Computed values

Compound, Symmetry, Method, r2SCAN superconducting critical temperature from the anisotropic Eliashberg equations [K]
Zr7N6H2, R-3m, anisotropic Eliashberg theory in r²SCAN, 8.4